Hf2TeS6 [C2/m], Nb on Hf's site, in the growth that favours it most
functional: r²SCAN+rVV10 with HSE06 band edges
remark: further charges may be stable
formation energy with Fermi level at valence band top (charge +1): -0.21 eV
formation energy with Fermi level at valence band top (charge 0): 0.84 eV
formation energy with Fermi level at valence band top (charge -1): 2.17 eV

SrTiN2 [P4/nmm, #129], titanium vacancy, in the growth that favours it most
functional: r²SCAN with HSE06 band edges
formation energy with Fermi level at valence band top (charge +2): 3.00 eV
formation energy with Fermi level at valence band top (charge -3): 9.11 eV
formation energy with Fermi level at valence band top (charge -4): 11.02 eV

Al11O15N [P1, #1], antisite aluminum on the nitrogen sublattice, in the growth that favours it most
functional: r²SCAN with HSE06 band edges
formation energy with Fermi level at valence band top (charge +1): 2.13 eV
formation energy with Fermi level at valence band top (charge 0): 7.28 eV
formation energy with Fermi level at valence band top (charge -1): 13.07 eV

Sr2CaMoO6 [P21/c], Mo vacancy, in the growth that favours it most
functional: r²SCAN with HSE06 band edges
formation energy with Fermi level at valence band top (charge -2): 11.59 eV
formation energy with Fermi level at valence band top (charge -3): 14.84 eV
formation energy with Fermi level at valence band top (charge -4): 17.79 eV
formation energy with Fermi level at valence band top (charge -5): 21.07 eV
formation energy with Fermi level at valence band top (charge -6): 24.13 eV